Calculated properties

When TiCuLa2S5 (Cmc2_1) (at a temperature of 300 K) is calculated with r2SCAN meta-GGA, the phonon frequency at 50% of cumulative κ_lat (grain size 100 nm) is 56 cm^-1 and the phonon frequency at 90% of cumulative κ_lat (grain size 100 nm) is 132 cm^-1.
We ran r2SCAN meta-GGA on CuGeSiP3 (Cm) (at a temperature of 300 K) and found that its phonon frequency at 50% of cumulative κ_lat (grain size 100 nm) is 90 cm^-1 and its phonon frequency at 90% of cumulative κ_lat (grain size 100 nm) is 170 cm^-1.
We ran r2SCAN+rVV10 on BiCa2Sr2SbO (I4mm) (at a temperature of 300 K) and found that its phonon frequency at 50% of cumulative κ_lat (grain size 100 nm) is 61 cm^-1 and its phonon frequency at 90% of cumulative κ_lat (grain size 100 nm) is 215 cm^-1.
When BaCoP2O8 (R-3) (at a temperature of 300 K) is calculated with r2SCAN+U, the phonon frequency at 50% of cumulative κ_lat (grain size 100 nm) is 101 cm^-1 and the phonon frequency at 90% of cumulative κ_lat (grain size 100 nm) is 347 cm^-1.
When ScBiO3 (R3c) (at a temperature of 300 K) is calculated with r2SCAN meta-GGA, the phonon frequency at 50% of cumulative κ_lat (grain size 100 nm) is 54 cm^-1 and the phonon frequency at 90% of cumulative κ_lat (grain size 100 nm) is 245 cm^-1.
When IrMgAgF6 (P-31c) (at a temperature of 600 K) is calculated with r2SCAN meta-GGA, the phonon frequency at 50% of cumulative κ_lat (grain size 100 nm) is 47 cm^-1 and the phonon frequency at 90% of cumulative κ_lat (grain size 100 nm) is 170 cm^-1.
When MgTe (Pmmn) (at a temperature of 300 K) is calculated with r2SCAN+rVV10, the phonon frequency at 50% of cumulative κ_lat (grain size 100 nm) is 46 cm^-1 and the phonon frequency at 90% of cumulative κ_lat (grain size 100 nm) is 100 cm^-1.
When Nb3Rb2Cl9 (C2/m) (at a temperature of 600 K) is calculated with r2SCAN+rVV10, the phonon frequency at 50% of cumulative κ_lat (grain size 100 nm) is 21 cm^-1 and the phonon frequency at 90% of cumulative κ_lat (grain size 100 nm) is 78 cm^-1.
We ran r2SCAN meta-GGA on tolovkite (IrSbS) (P213) (at 600 K) and found that its phonon frequency at 50% of cumulative κ_lat (grain size 100 nm) is 76 cm^-1 and its phonon frequency at 90% of cumulative κ_lat (grain size 100 nm) is 123 cm^-1.
When ThBaCs2S4 (P2/m) (at a temperature of 300 K) is calculated with r2SCAN+rVV10, the phonon frequency at 50% of cumulative κ_lat (grain size 100 nm) is 54 cm^-1 and the phonon frequency at 90% of cumulative κ_lat (grain size 100 nm) is 158 cm^-1.
When LaInS3 (Pnma) (at 300 K) is calculated with r2SCAN meta-GGA, the phonon frequency at 50% of cumulative κ_lat (grain size 100 nm) is 56 cm^-1 and the phonon frequency at 90% of cumulative κ_lat (grain size 100 nm) is 160 cm^-1.
When LaHICl (P63mc) (at 600 K) is calculated with r2SCAN+rVV10, the phonon frequency at 50% of cumulative κ_lat (grain size 100 nm) is 54 cm^-1 and the phonon frequency at 90% of cumulative κ_lat (grain size 100 nm) is 124 cm^-1.